First-principles data

1. La8Mg2Ag in C2/m: r²SCAN plasma frequency 2.43 eV, √⟨v_F²⟩ 2.60 ×10⁵ m/s, ρ_0λ product 23.3 ×10⁻¹⁶ Ω m², smallest intraband plasma frequency 2.21 eV, ω_p,max 2.65 eV, figure of merit ρλ along the optimal transport axis 19.3 ×10⁻¹⁶ Ω m²
2. rock-salt magnesium sulfide, Na on the Mg site: r2SCAN, against HSE06's band edges acceptor level above the VBM 0.37 eV, distance of the deepest charge transition level from the closer band edge 0.37 eV
3. Si0.53125Ge0.46875/Si0.25Ge0.75 interface on a (110) Ge substrate: HSE06+SOC CBO (Si0.25Ge0.75 − Si0.53125Ge0.46875) 0.126 eV, VBO (Si0.53125Ge0.46875 − Si0.25Ge0.75) -0.164 eV, calculated E_g(Si0.53125Ge0.46875) 0.889 eV, calculated E_g(Si0.25Ge0.75) 0.850 eV
4. Sb8Se3S9 in P-1, interstitial Se: r2SCAN+rVV10 with HSE06 band edges (remark: further charges may be stable) (+4/+2) CTL above the VBM 0.40 eV, (+4/+2) CTL below the CBM 1.28 eV